Computed values

Task: estimate the rev-vdW-DF2 result for FeNbSe4 (P2/m).
Answer: conventional cell volume 121.9 Å³ and number of formula units Z 1

Q: What does r2SCAN+rVV10 give for Ca5GeSe6 (C2/m)?
A: The unit cell volume is 607.0 Å³ and the number of atoms in the cell is 24.

Task: estimate the MACE-MPA-0 (machine-learned potential) result for NaAlTe2 (I4/mcm).
Answer: unit cell volume (16 atoms) 473.7 Å³

Q: What does PET-OMat-S (machine-learned potential) give for Ir2Ni6GeSi3 (Pm)?
A: The unit cell volume (12 atoms) is 145.7 Å³.

Q: What does PET-OMat-S (machine-learned potential) give for CsMg2Cl5 (C2)?
A: The volume of the conventional unit cell (Z = 2) is 559.3 Å³.

Task: estimate the MACE-MPA-0 (machine-learned potential) result for Mg2HfTiP2N2 (P-1).
Answer: unit cell volume 117.9 Å³, number of atoms in the cell 8 and volume per atom 14.73 Å³

Q: What does GGA-PBEsol give for Sn2Ge (Fm-3m)?
A: The unit-cell volume (12 atoms) is 323.2 Å³.

Q: What does RPBE give for BNbC2 (P63mc)?
A: The cell volume V is 84.77 Å³ and the number of formula units Z is 2.

Task: estimate the GGA-PBEsol result for YCd2 (P6/mmm).
Answer: unit-cell volume 70.18 Å³, number of atoms in the cell 3 and volume per atom 23.39 Å³

Task: estimate the GGA-PBEsol result for Li9BiSb2 (Immm).
Answer: volume of the unit cell 420.0 Å³, number of formula units Z 2 and volume per atom 17.50 Å³

Task: estimate the MACE-MPA-0 (machine-learned potential) result for SnO2 (Fd-3m).
Answer: volume of the conventional unit cell 720.6 Å³ and number of atoms in the cell 24

Task: estimate the PET-OMAD-S (machine-learned potential) result for HgCdSTe (P3m1).
Answer: conventional cell volume 118.0 Å³, number of atoms in the cell 4 and volume per atom 29.50 Å³

Task: estimate the MACE-MPA-0 (machine-learned potential) result for Ti3Ir2Zn3 (P-62m).
Answer: unit-cell volume (8 atoms) 125.3 Å³

Task: estimate the r2SCAN+rVV10 result for Si3BP5 (P1).
Answer: unit-cell volume 1357 Å³ and number of formula units Z 8

Q: What does GGA-PBE give for PdO2 (I41/amd)?
A: The unit cell volume is 154.7 Å³ and the number of atoms in the cell is 12.

Q: What does r2SCAN+D3(BJ)-ATM+SOC give for HfTiCSb (P-6m2)?
A: The cell volume V is 127.7 Å³, the number of formula units Z is 2 and the volume per atom is 15.96 Å³.

Task: estimate the SevenNet-l3i5 (machine-learned potential) result for Mg4ZnCdO6 (Cm).
Answer: cell volume V 311.5 Å³ and number of atoms in the cell 24

Q: What does PET-OMat-S (machine-learned potential) give for In3Ga3P2As4 (Pm)?
A: The volume of the conventional unit cell (12 atoms) is 307.1 Å³.

Task: estimate the GGA-PBEsol result for SmYCo (Immm) (remark: doubtful).
Answer: unit cell volume 292.7 Å³ and number of atoms in the cell 12

Task: estimate the GGA-PBEsol result for B6AsSb5 (Cm).
Answer: unit-cell volume 412.2 Å³ and number of atoms in the cell 24

Task: estimate the r²SCAN result for LuAlO3 perovskite.
Answer: volume of the unit cell 198.4 Å³ and number of formula units Z 4

Q: What does r2SCAN+rVV10 give for KNi2AlO6 (P-31m)?
A: The volume of the unit cell is 128.0 Å³ and the number of atoms in the cell is 10.

Q: What does r2SCANh give for Cd8Sn4Ge4BiP15 (P1)?
A: The volume of the unit cell (32 atoms) is 781.8 Å³.

Task: estimate the r²SCAN result for Be8Se7O (P3m1).
Answer: cell volume (16 atoms) 251.3 Å³